DFT results

AgZn3 (Cmcm) by DFT (r2SCAN) -> ΔE_hull 10 meV/atom, cohesive energy (E_coh) 1.85 eV per atom, DOS(EF) 0.21 per eV per atom, bare electronic specific heat coefficient γ 1.96 mJ/(mol K²), mass density 8.49 g/cc
SrRh6GeSb3 (P-6m2) by DFT (r2SCAN) -> ΔE_hull 1 meV/atom, cohesive energy (E_coh) 4.80 eV per atom, DOS(EF) 0.44 per eV per atom, bare electronic specific heat coefficient γ 11.3 mJ/(mol K²), mass density 9.76 g/cc, formation energy with SOC -0.615 eV per atom
Ca2PtAl (R3m) by r2SCAN+rVV10 -> ΔE_hull 79 meV/atom, cohesive energy (E_coh) 4.27 eV per atom, DOS(EF) 0.66 per eV per atom, bare electronic specific heat coefficient γ 6.24 mJ/(mol K²), mass density 4.33 g/cc, formation energy with SOC -0.682 eV per atom
Ca2Cu4ZnSi3 (P-4m2) by DFT (r2SCAN) -> ΔE_hull 26 meV/atom, cohesive energy (E_coh) 3.88 eV per atom, DOS(EF) 0.39 per eV per atom, bare electronic specific heat coefficient γ 9.2 mJ/(mol K²), mass density 4.95 g/cc